Computed values

ordered Cs₀.₅K₀.₅InO (space group Cm) | DFT (PBEsol) | average electron effective mass: 0.44 mₑ
S₃SiSn (space group P2₁/c) | r2SCAN+rVV10 | average electron effective mass: 0.86 mₑ